Calculated properties

Compound; Symmetry; System; Theory; Remark; Result
Sc4Se5S; C2/m; electrons; r2SCAN+SOC; The undoped crystal's own electrons and holes change the coefficient by 10 μV/K or more up to 10²⁰ per cm³ at 300 K, up to 10²⁰ at 600 K and up to 10²⁰ at 900 K, and the second set's often at heavier doping and lower temperature too. Those values hang on the overlap, and on giving electrons and holes the same relaxation time. r2SCAN can close a real gap. HSE06 gives these bands a gap of 0.40 eV; "absolute Seebeck coefficient S(T = 600 K) at doping level N = 1e+18 cm⁻³ -26 μV/K; absolute Seebeck coefficient S(T = 600 K) at doping level N = 1e+19 cm⁻³ -31 μV/K; absolute Seebeck coefficient S(T = 600 K) at doping level N = 1e+20 cm⁻³ -69 μV/K; absolute Seebeck coefficient S(T = 600 K) at doping level N = 1e+21 cm⁻³ -25 μV/K"
tetragonal TlSe; I4/mcm; electrons; HSE06+SOC; -; "absolute Seebeck coefficient S(T = 600 K) at doping level N = 1e+18 cm⁻³ -432 μV/K; absolute Seebeck coefficient S(T = 600 K) at doping level N = 1e+19 cm⁻³ -323 μV/K; absolute Seebeck coefficient S(T = 600 K) at doping level N = 1e+20 cm⁻³ -150 μV/K; absolute Seebeck coefficient S(T = 600 K) at doping level N = 1e+21 cm⁻³ -68 μV/K"
tetragonal strontium hafnate (SrHfO₃); P4/mbm; conduction electrons; r2SCAN+SOC; -; "absolute Seebeck coefficient S(T = 600 K) at doping level N = 1e+18 cm⁻³ -547 μV/K; absolute Seebeck coefficient S(T = 600 K) at doping level N = 1e+19 cm⁻³ -352 μV/K; absolute Seebeck coefficient S(T = 600 K) at doping level N = 1e+20 cm⁻³ -181 μV/K; absolute Seebeck coefficient S(T = 600 K) at doping level N = 1e+21 cm⁻³ -66 μV/K"
monoclinic CuGaOS; P2₁/c; hole transport; HSE06+SOC; -; "absolute Seebeck coefficient S(T = 600 K) at doping level N = 1e+18 cm⁻³ 758 μV/K; absolute Seebeck coefficient S(T = 600 K) at doping level N = 1e+19 cm⁻³ 560 μV/K; absolute Seebeck coefficient S(T = 600 K) at doping level N = 1e+20 cm⁻³ 362 μV/K; absolute Seebeck coefficient S(T = 600 K) at doping level N = 1e+21 cm⁻³ 166 μV/K"
orthorhombic Cu₂SiTe₂Se; Cmc2₁; conduction electrons; r2SCAN+SOC; The undoped crystal's own electrons and holes change the coefficient by 10 μV/K or more up to 10¹⁹ per cm³ at 600 K and up to 10²⁰ at 900 K, and the second set's often at heavier doping and lower temperature too. Those values hang on the gap, and on giving electrons and holes the same relaxation time. r2SCAN usually makes a gap too narrow. HSE06 gives these bands a gap of 0.94 eV; "absolute Seebeck coefficient S(T = 600 K) at doping level N = 1e+18 cm⁻³ -281 μV/K; absolute Seebeck coefficient S(T = 600 K) at doping level N = 1e+19 cm⁻³ -405 μV/K; absolute Seebeck coefficient S(T = 600 K) at doping level N = 1e+20 cm⁻³ -228 μV/K; absolute Seebeck coefficient S(T = 600 K) at doping level N = 1e+21 cm⁻³ -78 μV/K"
monoclinic magnesium dimolybdate (MgMo₂O₇); P2₁; conduction electrons; HSE06+SOC; The electrons are so heavy that they may hop rather than move in bands, which the calculation assumes; "absolute Seebeck coefficient S(T = 600 K) at doping level N = 1e+18 cm⁻³ -778 μV/K; absolute Seebeck coefficient S(T = 600 K) at doping level N = 1e+19 cm⁻³ -579 μV/K; absolute Seebeck coefficient S(T = 600 K) at doping level N = 1e+20 cm⁻³ -381 μV/K; absolute Seebeck coefficient S(T = 600 K) at doping level N = 1e+21 cm⁻³ -185 μV/K"
tungsten aluminum boride MAB phase; -; conduction electrons; r2SCAN+SOC; The undoped crystal's own electrons and holes change the coefficient by 10 μV/K or more up to 10²¹ per cm³ at 300 K, up to 10²¹ at 600 K and up to 10²¹ at 900 K, and the second set's often at heavier doping and lower temperature too. Those values hang on the overlap, and on giving electrons and holes the same relaxation time. r2SCAN can close a real gap. HSE06 gives these bands no gap; "absolute Seebeck coefficient S(T = 600 K) at doping level N = 1e+18 cm⁻³ -22 μV/K; absolute Seebeck coefficient S(T = 600 K) at doping level N = 1e+19 cm⁻³ -22 μV/K; absolute Seebeck coefficient S(T = 600 K) at doping level N = 1e+20 cm⁻³ -22 μV/K; absolute Seebeck coefficient S(T = 600 K) at doping level N = 1e+21 cm⁻³ -25 μV/K"
hexagonal YMgAl; P6̄2m; hole transport; r2SCAN+SOC; The undoped crystal's own electrons and holes change the coefficient by 10 μV/K or more up to 10²¹ per cm³ at 300 K, up to 10²¹ at 600 K and up to 10²¹ at 900 K, and the second set's often at heavier doping and lower temperature too. Those values, of which some even have their sign reversed, hang on the overlap, and on giving electrons and holes the same relaxation time. r2SCAN can close a real gap. HSE06 gives these bands no gap; "absolute Seebeck coefficient S(T = 600 K) at doping level N = 1e+18 cm⁻³ -26 μV/K; absolute Seebeck coefficient S(T = 600 K) at doping level N = 1e+19 cm⁻³ -26 μV/K; absolute Seebeck coefficient S(T = 600 K) at doping level N = 1e+20 cm⁻³ -23 μV/K; absolute Seebeck coefficient S(T = 600 K) at doping level N = 1e+21 cm⁻³ 25 μV/K"
trigonal Ba₃Mg₂Cu₂Sb₄; P3̄m1; conduction electrons; r2SCAN+SOC; The undoped crystal's own electrons and holes change the coefficient by 10 μV/K or more up to 10¹⁸ per cm³ at 300 K, up to 10¹⁹ at 600 K and up to 10²⁰ at 900 K, and the second set's often at heavier doping and lower temperature too. Those values, of which some even have their sign reversed, hang on the gap, and on giving electrons and holes the same relaxation time. r2SCAN usually makes a gap too narrow. HSE06 gives these bands a gap of 0.56 eV; "absolute Seebeck coefficient S(T = 600 K) at doping level N = 1e+18 cm⁻³ 55 μV/K; absolute Seebeck coefficient S(T = 600 K) at doping level N = 1e+19 cm⁻³ -293 μV/K; absolute Seebeck coefficient S(T = 600 K) at doping level N = 1e+20 cm⁻³ -280 μV/K; absolute Seebeck coefficient S(T = 600 K) at doping level N = 1e+21 cm⁻³ -112 μV/K"
trigonal SrMg₂Sb₂; P3̄m1; hole transport; r2SCAN+SOC; The undoped crystal's own electrons and holes change the coefficient by 10 μV/K or more up to 10¹⁸ per cm³ at 900 K, and the second set's often at heavier doping and lower temperature too. Those values hang on the gap, and on giving electrons and holes the same relaxation time. r2SCAN usually makes a gap too narrow. HSE06 gives these bands a gap of 1.27 eV; "absolute Seebeck coefficient S(T = 600 K) at doping level N = 1e+18 cm⁻³ 534 μV/K; absolute Seebeck coefficient S(T = 600 K) at doping level N = 1e+19 cm⁻³ 338 μV/K; absolute Seebeck coefficient S(T = 600 K) at doping level N = 1e+20 cm⁻³ 158 μV/K; absolute Seebeck coefficient S(T = 600 K) at doping level N = 1e+21 cm⁻³ 51 μV/K"
Mg4TeSe2S; P-4m2; holes; r2SCAN+SOC; -; "absolute Seebeck coefficient S(T = 600 K) at doping level N = 1e+18 cm⁻³ 716 μV/K; absolute Seebeck coefficient S(T = 600 K) at doping level N = 1e+19 cm⁻³ 518 μV/K; absolute Seebeck coefficient S(T = 600 K) at doping level N = 1e+20 cm⁻³ 320 μV/K; absolute Seebeck coefficient S(T = 600 K) at doping level N = 1e+21 cm⁻³ 120 μV/K"
monoclinic AuBS₂; C2/c; hole transport; HSE06+SOC; -; "absolute Seebeck coefficient S(T = 600 K) at doping level N = 1e+18 cm⁻³ 605 μV/K; absolute Seebeck coefficient S(T = 600 K) at doping level N = 1e+19 cm⁻³ 408 μV/K; absolute Seebeck coefficient S(T = 600 K) at doping level N = 1e+20 cm⁻³ 218 μV/K; absolute Seebeck coefficient S(T = 600 K) at doping level N = 1e+21 cm⁻³ 65 μV/K"
HfS3; P21/m; holes; r2SCAN+SOC; -; "absolute Seebeck coefficient S(T = 600 K) at doping level N = 1e+18 cm⁻³ 703 μV/K; absolute Seebeck coefficient S(T = 600 K) at doping level N = 1e+19 cm⁻³ 505 μV/K; absolute Seebeck coefficient S(T = 600 K) at doping level N = 1e+20 cm⁻³ 310 μV/K; absolute Seebeck coefficient S(T = 600 K) at doping level N = 1e+21 cm⁻³ 138 μV/K"
tetragonal MgTiNi₂Sb₂; I4̄2d; hole transport; HSE06+SOC; -; "absolute Seebeck coefficient S(T = 600 K) at doping level N = 1e+18 cm⁻³ 407 μV/K; absolute Seebeck coefficient S(T = 600 K) at doping level N = 1e+19 cm⁻³ 388 μV/K; absolute Seebeck coefficient S(T = 600 K) at doping level N = 1e+20 cm⁻³ 221 μV/K; absolute Seebeck coefficient S(T = 600 K) at doping level N = 1e+21 cm⁻³ 102 μV/K"
G-lanthanum disilicate; -; hole transport; r2SCAN+SOC; The holes are so heavy that they may hop rather than move in bands, which the calculation assumes; "absolute Seebeck coefficient S(T = 600 K) at doping level N = 1e+18 cm⁻³ 805 μV/K; absolute Seebeck coefficient S(T = 600 K) at doping level N = 1e+19 cm⁻³ 607 μV/K; absolute Seebeck coefficient S(T = 600 K) at doping level N = 1e+20 cm⁻³ 409 μV/K; absolute Seebeck coefficient S(T = 600 K) at doping level N = 1e+21 cm⁻³ 211 μV/K"
InGa7Sb8; F-43m; electrons; r2SCAN+SOC; The undoped crystal's own electrons and holes change the coefficient by 10 μV/K or more up to 10¹⁸ per cm³ at 600 K and up to 10¹⁹ at 900 K, and the second set's often at heavier doping and lower temperature too. Those values hang on the gap, and on giving electrons and holes the same relaxation time. r2SCAN usually makes a gap too narrow. HSE06 gives these bands a gap of 0.42 eV; "absolute Seebeck coefficient S(T = 600 K) at doping level N = 1e+18 cm⁻³ -121 μV/K; absolute Seebeck coefficient S(T = 600 K) at doping level N = 1e+19 cm⁻³ -174 μV/K; absolute Seebeck coefficient S(T = 600 K) at doping level N = 1e+20 cm⁻³ -135 μV/K"
monoclinic Pb₃TiO₅; P2₁; conduction electrons; r2SCAN+SOC; -; "absolute Seebeck coefficient S(T = 600 K) at doping level N = 1e+18 cm⁻³ -691 μV/K; absolute Seebeck coefficient S(T = 600 K) at doping level N = 1e+19 cm⁻³ -493 μV/K; absolute Seebeck coefficient S(T = 600 K) at doping level N = 1e+20 cm⁻³ -296 μV/K; absolute Seebeck coefficient S(T = 600 K) at doping level N = 1e+21 cm⁻³ -110 μV/K"
trigonal Ba₃Ge₆O₉N₄; P3; conduction electrons; r2SCAN+SOC; -; "absolute Seebeck coefficient S(T = 600 K) at doping level N = 1e+18 cm⁻³ -466 μV/K; absolute Seebeck coefficient S(T = 600 K) at doping level N = 1e+19 cm⁻³ -272 μV/K; absolute Seebeck coefficient S(T = 600 K) at doping level N = 1e+20 cm⁻³ -107 μV/K"
monoclinic In₂Sn₃S₇; P2₁/m; hole transport; r2SCAN+SOC; The undoped crystal's own electrons and holes change the coefficient by 10 μV/K or more up to 10¹⁸ per cm³ at 600 K and up to 10¹⁹ at 900 K, and the second set's often at heavier doping and lower temperature too. Those values hang on the gap, and on giving electrons and holes the same relaxation time. r2SCAN usually makes a gap too narrow. HSE06 gives these bands a gap of 1.02 eV; "absolute Seebeck coefficient S(T = 600 K) at doping level N = 1e+18 cm⁻³ 533 μV/K; absolute Seebeck coefficient S(T = 600 K) at doping level N = 1e+19 cm⁻³ 390 μV/K; absolute Seebeck coefficient S(T = 600 K) at doping level N = 1e+20 cm⁻³ 196 μV/K"
cubic silica (SiO₂); Fd3̄m; hole transport; HSE06+SOC; -; "absolute Seebeck coefficient S(T = 600 K) at doping level N = 1e+18 cm⁻³ 813 μV/K; absolute Seebeck coefficient S(T = 600 K) at doping level N = 1e+19 cm⁻³ 614 μV/K; absolute Seebeck coefficient S(T = 600 K) at doping level N = 1e+20 cm⁻³ 416 μV/K; absolute Seebeck coefficient S(T = 600 K) at doping level N = 1e+21 cm⁻³ 217 μV/K"
CdInPS; R3m; holes; r2SCAN+SOC; -; "absolute Seebeck coefficient S(T = 600 K) at doping level N = 1e+18 cm⁻³ 600 μV/K; absolute Seebeck coefficient S(T = 600 K) at doping level N = 1e+19 cm⁻³ 404 μV/K; absolute Seebeck coefficient S(T = 600 K) at doping level N = 1e+20 cm⁻³ 221 μV/K; absolute Seebeck coefficient S(T = 600 K) at doping level N = 1e+21 cm⁻³ 86 μV/K"
monoclinic silver cyanate (AgOCN); P2₁/m; hole transport; HSE06+SOC; -; "absolute Seebeck coefficient S(T = 600 K) at doping level N = 1e+18 cm⁻³ 723 μV/K; absolute Seebeck coefficient S(T = 600 K) at doping level N = 1e+19 cm⁻³ 525 μV/K; absolute Seebeck coefficient S(T = 600 K) at doping level N = 1e+20 cm⁻³ 328 μV/K; absolute Seebeck coefficient S(T = 600 K) at doping level N = 1e+21 cm⁻³ 143 μV/K"
orthorhombic La₃AsS₆; Cmc2₁; hole transport; r2SCAN+SOC; -; "absolute Seebeck coefficient S(T = 600 K) at doping level N = 1e+18 cm⁻³ 688 μV/K; absolute Seebeck coefficient S(T = 600 K) at doping level N = 1e+19 cm⁻³ 489 μV/K; absolute Seebeck coefficient S(T = 600 K) at doping level N = 1e+20 cm⁻³ 292 μV/K; absolute Seebeck coefficient S(T = 600 K) at doping level N = 1e+21 cm⁻³ 101 μV/K"
rhombohedral ScNb₃(PO₄)₆; R3; hole transport; r2SCAN+SOC; The holes are so heavy that they may hop rather than move in bands, which the calculation assumes; "absolute Seebeck coefficient S(T = 600 K) at doping level N = 1e+18 cm⁻³ 806 μV/K; absolute Seebeck coefficient S(T = 600 K) at doping level N = 1e+19 cm⁻³ 607 μV/K; absolute Seebeck coefficient S(T = 600 K) at doping level N = 1e+20 cm⁻³ 408 μV/K; absolute Seebeck coefficient S(T = 600 K) at doping level N = 1e+21 cm⁻³ 207 μV/K"